DFT results

RhNiCrMo [Pmmm] | r2SCAN | electrons per atom (filled shells, Rh 4d): 8.2 | band centre from the Fermi level (filled shells, Rh 4d): -3.38 eV
Pd5CuGe [C2/c] | r2SCAN | electrons per atom (filled shells, Pd 4d): 9.4 | band centre from the Fermi level (filled shells, Pd 4d): -2.73 eV | electrons per atom (filled shells, Cu 3d): 9.8 | band centre from the Fermi level (filled shells, Cu 3d): -2.33 eV | electrons per atom (filled shells, Ge 4s): 1.3 | band centre from the Fermi level (filled shells, Ge 4s): -9.75 eV
SnNi2Sb [P-6m2] | r2SCAN | electrons per atom (filled shells, Sb 5s): 1.7 | band centre from the Fermi level (filled shells, Sb 5s): -9.91 eV | electrons per atom (filled shells, Sb 5p): 3.5 | band centre from the Fermi level (filled shells, Sb 5p): -3.90 eV
Ga2Ti6C [P4/mmm] | r2SCAN | electrons per atom (filled shells, Ti 3d): 2.9 | band centre from the Fermi level (filled shells, Ti 3d): -1.75 eV | electrons per atom (filled shells, Ga 4s): 1.2 | band centre from the Fermi level (filled shells, Ga 4s): -7.07 eV | electrons per atom (filled shells, Ga 4p): 2.7 | band centre from the Fermi level (filled shells, Ga 4p): -2.58 eV
iron(II) titanate [P1] | r2SCAN+U | electrons per atom (filled shells, Fe 3d): 6.1 | band centre from the valence band top (filled shells, Fe 3d): -3.47 eV | electrons per atom (filled shells, Ti 3d): 1.9 | band centre from the valence band top (filled shells, Ti 3d): -4.67 eV | electrons per atom (filled shells, O 2p): 5.0 | band centre from the valence band top (filled shells, O 2p): -4.14 eV
FeLaSi2 [Pnma] | r2SCAN | electrons per atom (filled shells, Si 3p): 2.9 | band centre from the Fermi level (filled shells, Si 3p): -3.32 eV
ZnIrCa2 [Amm2] | r2SCAN | electrons per atom (filled shells, Ir 5d): 8.8 | band centre from the Fermi level (filled shells, Ir 5d): -1.89 eV | electrons per atom (filled shells, Zn 3d): 10 | band centre from the Fermi level (filled shells, Zn 3d): -7.40 eV
Rh3MgLa2Sb4 [P-4m2] | r2SCAN | electrons per atom (filled shells, Sb 5s): 1.5 | band centre from the Fermi level (filled shells, Sb 5s): -10.12 eV | electrons per atom (filled shells, Sb 5p): 3.5 | band centre from the Fermi level (filled shells, Sb 5p): -3.63 eV
Na2CoPt2O6 [C2/m] | r2SCAN+U | electrons per atom (filled shells, Co 3d): 7.2 | band centre from the valence band top (filled shells, Co 3d): -2.47 eV | electrons per atom (filled shells, Pt 5d): 7.7 | band centre from the valence band top (filled shells, Pt 5d): -3.68 eV | electrons per atom (filled shells, O 2p): 5.0 | band centre from the valence band top (filled shells, O 2p): -3.70 eV
Pd8V2Ti [C2/m] | r2SCAN | electrons per atom (filled shells, Ti 3d): 2.6 | band centre from the Fermi level (filled shells, Ti 3d): -2.45 eV | electrons per atom (filled shells, V 3d): 3.7 | band centre from the Fermi level (filled shells, V 3d): -1.81 eV | electrons per atom (filled shells, Pd 4d): 9.3 | band centre from the Fermi level (filled shells, Pd 4d): -3.23 eV
PtRh3Y2Ge4 [P-4m2] | r2SCAN | electrons per atom (filled shells, Ge 4s): 1.3 | band centre from the Fermi level (filled shells, Ge 4s): -9.49 eV | electrons per atom (filled shells, Ge 4p): 2.8 | band centre from the Fermi level (filled shells, Ge 4p): -3.83 eV
Ga2VHf3N2 [P3m1] | r2SCAN | electrons per atom (filled shells, Hf 5d): 2.8 | band centre from the Fermi level (filled shells, Hf 5d): -3.23 eV | electrons per atom (filled shells, V 3d): 3.7 | band centre from the Fermi level (filled shells, V 3d): -2.18 eV | electrons per atom (filled shells, Ga 4s): 1.2 | band centre from the Fermi level (filled shells, Ga 4s): -6.45 eV
Cu2Sc3 [P4/mmm] | r2SCAN | electrons per atom (filled shells, Sc 3d): 1.9 | band centre from the Fermi level (filled shells, Sc 3d): -1.52 eV | electrons per atom (filled shells, Cu 3d): 9.7 | band centre from the Fermi level (filled shells, Cu 3d): -3.37 eV
Cu3Ca2Ge5 [Ibam] | r2SCAN | electrons per atom (filled shells, Cu 3d): 9.7 | band centre from the Fermi level (filled shells, Cu 3d): -3.62 eV | electrons per atom (filled shells, Ge 4s): 1.6 | band centre from the Fermi level (filled shells, Ge 4s): -8.69 eV | electrons per atom (filled shells, Ge 4p): 3.2 | band centre from the Fermi level (filled shells, Ge 4p): -3.49 eV
MgSc3O [Pmmm] | r2SCAN | electrons per atom (filled shells, Sc 3d): 1.9 | band centre from the Fermi level (filled shells, Sc 3d): -1.32 eV | electrons per atom (filled shells, O 2p): 5.0 | band centre from the Fermi level (filled shells, O 2p): -6.73 eV
C15H19NO2S [P-1] | r2SCAN+rVV10 | electrons per atom (filled shells, N 2p): 3.4 | band centre from the valence band top (filled shells, N 2p): -3.74 eV | electrons per atom (filled shells, S 3p): 1.6 | band centre from the valence band top (filled shells, S 3p): -7.16 eV
C8H7N9O8 [P-1] | r2SCAN+rVV10 | electrons per atom (filled shells, C 2p): 2.6 | band centre from the valence band top (filled shells, C 2p): -4.93 eV | electrons per atom (filled shells, H 1s): 0.7 | band centre from the valence band top (filled shells, H 1s): -5.23 eV | electrons per atom (filled shells, O 2p): 4.4 | band centre from the valence band top (filled shells, O 2p): -2.85 eV
La2PtAu3 [Pmm2] | r2SCAN | electrons per atom (filled shells, La 5d): 2.1 | band centre from the Fermi level (filled shells, La 5d): -2.93 eV | electrons per atom (filled shells, La 4f): 0.2 | band centre from the Fermi level (filled shells, La 4f): -2.47 eV | electrons per atom (filled shells, Pt 5d): 9.1 | band centre from the Fermi level (filled shells, Pt 5d): -2.92 eV
MgTiWP3O12 [Cc] | r2SCAN+U | electrons per atom (filled shells, Ti 3d): 2.1 | band centre from the valence band top (filled shells, Ti 3d): -3.50 eV | electrons per atom (filled shells, W 5d): 3.5 | band centre from the valence band top (filled shells, W 5d): -5.09 eV | electrons per atom (filled shells, P 3p): 1.0 | band centre from the valence band top (filled shells, P 3p): -7.87 eV
GdNaTeS [R3m] | r2SCAN+rVV10 | electrons per atom (filled shells, Gd 5d): 1.8 | electrons per atom (filled shells, Gd 4f): 7.1 | band centre from the valence band top (filled shells, Gd 4f): -4.98 eV | electrons per atom (filled shells, Te 5s): 1.7 | band centre from the valence band top (filled shells, Te 5s): -10.14 eV | electrons per atom (filled shells, Te 5p): 4.8
CsTl2Cu2F7 [I4/mmm] | r2SCAN+U | electrons per atom (filled shells, Cu 3d): 9.1 | band centre from the valence band top (filled shells, Cu 3d): -3.43 eV | electrons per atom (filled shells, F 2p): 5.7 | band centre from the valence band top (filled shells, F 2p): -2.91 eV
RuCaN3 [P2/m] | r2SCAN | electrons per atom (filled shells, Ru 4d): 6.5 | band centre from the Fermi level (filled shells, Ru 4d): -3.37 eV | electrons per atom (filled shells, N 2p): 3.6 | band centre from the Fermi level (filled shells, N 2p): -5.55 eV
Ga3CuTi3 [C2/m] | r2SCAN | electrons per atom (filled shells, Ti 3d): 2.9 | band centre from the Fermi level (filled shells, Ti 3d): -1.42 eV | electrons per atom (filled shells, Cu 3d): 9.7 | band centre from the Fermi level (filled shells, Cu 3d): -3.66 eV | electrons per atom (filled shells, Ga 4s): 1.1 | band centre from the Fermi level (filled shells, Ga 4s): -6.92 eV
L12 lanthanum tristannide | r2SCAN | electrons per atom (filled shells, La 5d): 2.4 | band centre from the Fermi level (filled shells, La 5d): -2.95 eV | electrons per atom (filled shells, La 4f): 0.2 | band centre from the Fermi level (filled shells, La 4f): -1.16 eV | electrons per atom (filled shells, Sn 5s): 1.5 | band centre from the Fermi level (filled shells, Sn 5s): -7.06 eV
In5Pd6Hf [Cmmm] | r2SCAN | electrons per atom (filled shells, Hf 5d): 2.8 | band centre from the Fermi level (filled shells, Hf 5d): -3.19 eV | electrons per atom (filled shells, Pd 4d): 9.3 | band centre from the Fermi level (filled shells, Pd 4d): -3.52 eV | electrons per atom (filled shells, In 5s): 1.0 | band centre from the Fermi level (filled shells, In 5s): -6.72 eV
La2ZnNiO6 [R-3] | r2SCAN+U | electrons per atom (filled shells, La 5d): 1.1 | band centre from the valence band top (filled shells, La 5d): -2.56 eV | electrons per atom (filled shells, La 4f): 0.2 | band centre from the valence band top (filled shells, La 4f): -1.71 eV | electrons per atom (filled shells, Zn 3d): 9.9 | band centre from the valence band top (filled shells, Zn 3d): -4.91 eV
GaNiCoSc [F-43m] | r2SCAN | electrons per atom (filled shells, Ga 4s): 1.2 | band centre from the Fermi level (filled shells, Ga 4s): -7.31 eV | electrons per atom (filled shells, Ga 4p): 2.8 | band centre from the Fermi level (filled shells, Ga 4p): -3.19 eV
V14FeRu [P4/mmm] | r2SCAN | electrons per atom (filled shells, V 3d): 4.0 | band centre from the Fermi level (filled shells, V 3d): -1.44 eV | electrons per atom (filled shells, Fe 3d): 6.8 | band centre from the Fermi level (filled shells, Fe 3d): -2.13 eV | electrons per atom (filled shells, Ru 4d): 7.3 | band centre from the Fermi level (filled shells, Ru 4d): -3.18 eV
K3AuBi2 [C2/c] | r2SCAN+rVV10 | electrons per atom (filled shells, Bi 6p): 4.0 | band centre from the valence band top (filled shells, Bi 6p): -1.76 eV
niobium triselenide [P2_1/m] | r2SCAN+rVV10 | electrons per atom (filled shells, Nb 4d): 4.0 | electrons per atom (filled shells, Se 4p): 4.2 | band centre from the Fermi level (filled shells, Se 4p): -3.85 eV
Li2AgBi3Se6 [C2/m] | r2SCAN | electrons per atom (filled shells, Ag 4d): 9.9 | band centre from the valence band top (filled shells, Ag 4d): -3.50 eV | electrons per atom (filled shells, Bi 6s): 2.0 | band centre from the valence band top (filled shells, Bi 6s): -10.56 eV | electrons per atom (filled shells, Bi 6p): 2.3 | electrons per atom (filled shells, Se 4p): 4.7
NiTaSe3 [Ama2] | r2SCAN+rVV10 | electrons per atom (filled shells, Ni 3d): 8.7 | band centre from the Fermi level (filled shells, Ni 3d): -1.99 eV | electrons per atom (filled shells, Ta 5d): 3.9 | electrons per atom (filled shells, Se 4p): 4.4 | band centre from the Fermi level (filled shells, Se 4p): -3.46 eV